DFT results

Crystal & Space group & Theory & Remark & Result \\
\hline
Be2Mg5ZnS8 & C2 & PBEsol & doubtful: it relaxed to a cell whose proportions differ from the given one's by over 8% & volume of the conventional unit cell 631.7 Å³; number of atoms in the cell 32 \\
TaWReP3 & Cm & PET-OMAD-S (machine-learned potential) & - & volume of the conventional unit cell 173.4 Å³; number of formula units Z 2 \\
Zr2BiO2 & I4/mmm & PBEsol & doubtful: it relaxed to a cell whose proportions differ from the given one's by over 8% & volume of the conventional unit cell (Z = 2) 158.5 Å³ \\
alpha-titanium & - & SevenNet-0 (machine-learned potential) & - & volume of the conventional unit cell 34.82 Å³; number of atoms in the cell 2 \\
MoTiRb₂N₄ & No. 82 & r2SCAN & - & volume of the conventional unit cell 295.7 Å³; number of formula units Z 2 \\
Al₂Li₂SeS₃ & No. 1 & PBEsol & doubtful: it relaxed to a cell whose proportions differ from the given one's by over 8% & volume of the conventional unit cell 164.1 Å³; number of atoms in the cell 8 \\
cubic strontium stannate & - & rigid-ion Morse (force field) & - & volume of the conventional unit cell (5 atoms) 67.32 Å³ \\
CuCaSbTe₃ & No. 11 & HSE06 & - & volume of the conventional unit cell 353.8 Å³; number of atoms in the cell 12; volume per atom 29.49 Å³ \\
berndtite (tin disulfide) & No. 164 & PBE+D3(BJ) & - & volume of the conventional unit cell (3 atoms) 67.55 Å³ \\
In₆Pt₄Ca & No. 121 & r2SCAN & - & volume of the conventional unit cell 488.6 Å³; number of formula units Z 2 \\
Ir3PdCu2 & P4mm & r2SCAN & - & volume of the conventional unit cell (6 atoms) 81.18 Å³ \\
AuNa₂KS₂ & No. 58 & HSE06 & - & volume of the conventional unit cell (12 atoms) 342.5 Å³ \\
AcKSiSe₄ & No. 11 & r2SCAN+rVV10 & - & volume of the conventional unit cell (Z = 2) 414.7 Å³; volume per atom 29.62 Å³ \\
Sb₄Se₃SI₄ & No. 6 & PBE+D3(BJ) & - & volume of the conventional unit cell (Z = 1) 363.4 Å³; volume per atom 30.28 Å³ \\
ZnMgCa₂Cs₄As₄ & No. 121 & PBEsol & - & volume of the conventional unit cell 764.1 Å³; number of formula units Z 2 \\
SnInCo₂La₁₀ & No. 139 & r2SCAN & - & volume of the conventional unit cell 832.3 Å³; number of atoms in the cell 28 \\